Simulation summary

[PBE+D3(BJ)] Ta2PdSe6 [C2/m], 2D slab, layer number N = 1: cleaving energy = 0.53 J/m2